Computed values

DFT-r2SCAN gives Lu3Y4Pd4 [I4/mmm, no. 139] a magnetic moment per atom of 0.00 μ_B/atom. DFT-HSE06 gives Sn3Pb3S2Te4 [Pm] (+0.5% uniaxial strain along [100]) a theoretical Eg^dir of 0.349 eV. DFT-r2SCAN gives Ti4O5 [I4/m, no. 87] a magnetic moment per atom of 0.00 μ_B/atom. r2SCAN+rVV10 gives Cs3Y2PuSe6 [C2/m, no. 12] a me* (7° from a*) of 12 m_e and a b-axis electron effective mass of 13 m_e. HSE06 + spin-orbit coupling predicts that free carriers (electrons) in C16H24AgKN4O12 [I4/m, no. 87] (remark: The electrons are so heavy that they may hop rather than move in bands, which the calculation assumes) has a 300 K Seebeck coefficient when doped to 1e+18 carriers per cubic centimeter of -708 μV/K, a 300 K Seebeck coefficient when doped to 1e+19 carriers per cubic centimeter of -509 μV/K and a 300 K Seebeck coefficient when doped to 1e+20 carriers per cubic centimeter of -309 μV/K. DFT-r2SCAN gives Y6SiS5 [C2/m, no. 12] a visible light transmission (VLT) through a 10 nm film of 70 %, a spectral width of the hyperbolic regime of 0.00 eV and a ⟨ε2^inter⟩ (800–2500 nm) of 7.2. DFT-r2SCAN predicts that ordered ZrPtSn0.5Ge0.5 [Pm, no. 6] has a closest Zr–Pt contact distance of 2.65 Å, a closest Pt–Ge contact distance of 2.66 Å and a closest Pt–Sn contact distance of 2.72 Å. r2SCAN+rVV10 gives Li2InSbBr6 [R-3, no. 148] an electron DOS mass mde of 1.6 m_e, a NC (300 K) of 5e+19 cm^-3, an energy offset of the second conduction band from the first of 0.27 eV, a hole mass of 0.45 m_e, a m*_DOS,h of 0.43 m_e and a hole effective density of states (Nv) at 300 K of 7.1e+18 cm^-3. DFT-r2SCAN predicts that Bi6Ti3O14Te [Pnc2] has a magnetic moment per atom of 0.00 μ_B/atom. DFT-HSE06 predicts that Pb3SnSeSTe2 [Pm] (Pm order with 20% unlike pairs) has a V/N of 30.8 Å³ per atom. r2SCAN+U gives Co2(TeO3)F2 [Pnma, no. 62] a per-atom electron population of the occupied Co(3d) states of 7.2, an occupied Co 3d band center relative to the valence band maximum of -2.37 eV, a per-atom electron population of the occupied Te(5s) states of 1.4, an occupied Te 5s band center relative to the valence band maximum of -8.25 eV, a per-atom electron population of the occupied Te(5p) states of 1.9 and an occupied Te 5p band center relative to the valence band maximum of -4.50 eV. DFT-r2SCAN gives CuInZrTe2S [Cmcm] a bulk modulus B of 37 GPa.